compound  symmetry  system  lab value  functional  remark  result
half-Heusler IrTiSb  -  -  -  r2SCAN  -  average Ti vibrational frequency ω_av 244 cm⁻¹; average Ir vibrational frequency ω_av 134 cm⁻¹; average Sb vibrational frequency ω_av 166 cm⁻¹
Au2PdMg3La3  P-62m  -  -  r2SCAN  -  heat of formation -0.68 eV/atom
Al3AuRhNiZr3  P-6  -  -  r2SCAN  -  occupation n_5d per Au atom 9.5; centre of gravity of the occupied Au 5d states with respect to the Fermi energy -5.73 eV; occupation n_3p per Al atom 2.4; centre of gravity of the occupied Al 3p states with respect to the Fermi energy -3.07 eV
ScAuTe2  R-3m  treated as non-magnetic  -  r2SCAN+rVV10  -  computed direct gap E_g^dir 0.83 eV
PbF4  I4/mmm  -  -  r2SCAN+rVV10  -  incompressibility 50 GPa
MgCu2-type SrAl2  Fd-3m  (110) surface, ending in half a plane of Al over SrAl  -  r2SCAN  -  mean of the two principal surface stresses (tension positive) 0.4 N/m
SnIn2ZnAs4 (101) surface  I-42m  terminated by a half-occupied layer of Zn over As, from the bulk band edges  -  HSE06  -  E_vac − E_VBM 5.13 eV
ZnPt4Fe3  Pmmm  -  -  r2SCAN  -  closest Fe–Pt contact distance 2.65 Å; closest Pt–Zn contact distance 2.67 Å
α-GeS  -  -  band gap 1.8 eV (300 K)  HSE06  -  computed band gap 1.69 eV
AlBC  P-6m2  -  -  r2SCAN  -  average Bader volume of Al 11.6 Å³; average Bader volume of B 2.6 Å³; average Bader volume of C 14.6 Å³
TiZrSi  -  (001) thin film, thickness: approx. 7 Å, indexing: ordered cell, substitution: V for outermost Zr  -  r2SCAN  doubtful  computed band gap 0.00 eV
P4/nmm HfSiS(001) on P63/mmc Mg3BN3(10-12)  -  -  -  r2SCAN+rVV10  this method failed a lab check: work of separation  work of separation per unit area 1.15 J m⁻²